crystal & space group & case & theory & average outward displacement of the defect's nearest neighbors [angstrom] & largest atomic shift in the host crystal [angstrom] \\
\hline
Rb$_4$MnBr$_6$ & R$\bar{3}$c, No. 167 & neutral bromine vacancy, 44-atom cell & DFT-r2SCAN & 0.003 & 0.163 \\
Rb$_2$TeSe$_2$ & Cc, No. 9 & neutral selenium-on-tellurium antisite defect, 30-atom cell & DFT-r2SCAN & -0.052 & 0.088 \\
Cd$_3$Hg$_2$Te$_5$ & Cm, No. 8 & neutral cadmium-on-mercury antisite defect, 30-atom cell & DFT-HSE06 & -0.001 & 0.004 \\
Y3ZrO & Pm-3m & neutral Zr vacancy, 40-atom cell & DFT-r2SCAN & 0.048 & 0.070 \\
Ca3GeN3 & R-3 & neutral Ca vacancy, 28-atom cell & DFT-HSE06 & 0.204 & 0.551 \\